{"formula": "Pb4RbCs3I12", "sg": "Pm", "xc": "DFT-PBEsol", "cell volume V [Å³]": 865.6, "number of formula units Z": 1}
{"formula": "Au5CdP", "sg": "P4/mmm", "xc": "OFR2", "cell volume V (Z = 1) [Å³]": 125.1, "volume per atom [Å³]": 17.88}
{"formula": "PdLaKO3", "sg": "Immm", "xc": "DFT-r2SCAN", "cell volume V [Å³]": 397.0, "number of atoms in the cell": 24}
{"formula": "rock-salt nickel oxide", "xc": "r2SCAN+D3", "remark": "D3 may have made this false", "cell volume V [Å³]": 71.68, "number of atoms in the cell": 8}
{"formula": "AlRh5CoMo", "sg": "Pmmm", "xc": "HSEsol", "cell volume V [Å³]": 103.3, "number of atoms in the cell": 8}
{"formula": "chalcopyrite copper gallium diselenide", "xc": "DFT (LDA)", "cell volume V [Å³]": 337.7, "number of formula units Z": 4}
{"formula": "SiGe", "sg": "Cm", "xc": "DFT (LDA)", "cell volume V (12 atoms) [Å³]": 250.9}
{"formula": "Th5AsS4", "sg": "Immm", "xc": "DFT-PBEsol", "cell volume V (Z = 2) [Å³]": 466.6}
{"formula": "OsFe2LiO6", "sg": "R3", "xc": "DFT-HSE06", "cell volume V (hexagonal axes) [Å³]": 308.7, "number of atoms in the cell": 30}
{"formula": "CdZn3S4", "sg": "Amm2", "xc": "SevenNet-0 (machine-learned potential)", "cell volume V [Å³]": 362.7, "number of atoms in the cell": 16}
{"formula": "GdMnO3", "sg": "R-3c", "xc": "DFT-PBE", "remark": "not the ground state", "cell volume V (hexagonal axes) [Å³]": 347.0, "number of formula units Z": 6, "volume per atom [Å³]": 11.57}
{"formula": "Al3PtZr2", "sg": "P3m1", "xc": "DFT-PBEsol", "cell volume V [Å³]": 106.6, "number of formula units Z": 1}
{"formula": "WMn2F7", "sg": "C2", "xc": "r2SCAN+U", "cell volume V [Å³]": 556.0, "number of formula units Z": 4}
{"formula": "Tc3CrLi2O8", "sg": "R3m", "xc": "r2SCAN+U", "cell volume V (hexagonal axes) [Å³]": 431.3, "number of formula units Z": 3}
{"formula": "K4PoO4", "sg": "P-1", "xc": "DFT-r2SCAN", "cell volume V (Z = 2) [Å³]": 382.5}
{"formula": "B2 IrSc", "xc": "revTPSS", "cell volume V (2 atoms) [Å³]": 32.64}